Simulation summary

Calculations on Al5PdIr4 in P4/mmm with r2SCAN yield a colour CIELAB (L*) of 74, a colour CIELAB (b*) of 10 and a colour CIELAB (C*) of 11.
With r2SCAN, we obtain for GaZnPdNi in F-43m a colour CIELAB (L*) of 72, a colour CIELAB (a*) of 6, a colour CIELAB (b*) of -3 and a colour CIELAB (C*) of 7.
Calculations on GaRhNiLaP in P4/nmm with r2SCAN yield a colour CIELAB (L*) of 74, a colour CIELAB (a*) of 2, a colour CIELAB (b*) of 5 and a colour CIELAB (C*) of 6.
With r2SCAN, we obtain for Cu2Pd8Te in C2/m a colour CIELAB (L*) of 83, a colour CIELAB (a*) of 0.00, a colour CIELAB (b*) of 4 and a colour CIELAB (C*) of 4.
Calculations on Sn3Pt12Pd in P4/mmm with r2SCAN yield a colour CIELAB (L*) of 82, a colour CIELAB (a*) of -1, a colour CIELAB (b*) of 1 and a colour CIELAB (C*) of 1.
Calculations on Ta2NbW in Fm-3m with r2SCAN yield a colour CIELAB (L*) of 75, a colour CIELAB (a*) of 2, a colour CIELAB (b*) of -1 and a colour CIELAB (C*) of 3.
Calculations on Ag2PdBa in Cmcm with r2SCAN yield a colour CIELAB (L*) of 73, a colour CIELAB (a*) of 3, a colour CIELAB (b*) of 4 and a colour CIELAB (C*) of 5.
With r²SCAN+rVV10, we obtain for Sr2CaZn2Ge2 in R-3m a colour CIELAB (L*) of 77, a colour CIELAB (a*) of -5, a colour CIELAB (b*) of 4 and a colour CIELAB (C*) of 6.
With r2SCAN, we obtain for Zn3Ag2Sr2 in C2/m a colour CIELAB (L*) of 86, a colour CIELAB (a*) of 2, a colour CIELAB (b*) of 3 and a colour CIELAB (C*) of 3.
With r²SCAN+rVV10, we obtain for Mo2TeSe3 in Pm a colour CIELAB (L*) of 68, a colour CIELAB (a*) of -1, a colour CIELAB (b*) of -3 and a colour CIELAB (C*) of 3.
Calculations on Cu3Au-type Cu3Pd with r2SCAN yield a colour CIELAB (L*) of 83, a colour CIELAB (a*) of 1, a colour CIELAB (b*) of 8 and a colour CIELAB (C*) of 8.
With r2SCAN, we obtain for Mo2Ru5AlB2 in P4/mbm a colour CIELAB (L*) of 80, a colour CIELAB (a*) of 2, a colour CIELAB (b*) of 2 and a colour CIELAB (C*) of 2.
Calculations on CuIrSr2N in P4/mmm with r2SCAN yield a colour CIELAB (L*) of 76, a colour CIELAB (a*) of 2, a colour CIELAB (b*) of 2 and a colour CIELAB (C*) of 3.
With r2SCAN, we obtain for La2YCu2Al7 in R-3m a colour CIELAB (L*) of 83, a colour CIELAB (a*) of 0.00, a colour CIELAB (b*) of 0.00 and a colour CIELAB (C*) of 0.00.
With r2SCAN, we obtain for ZnCuLa2As2O2 in P-4m2 a colour CIELAB (L*) of 57, a colour CIELAB (a*) of -1, a colour CIELAB (b*) of -8 and a colour CIELAB (C*) of 8.
Calculations on PdCa2Sr in Cmcm with r2SCAN yield a colour CIELAB (L*) of 84, a colour CIELAB (a*) of -2, a colour CIELAB (b*) of 16 and a colour CIELAB (C*) of 16.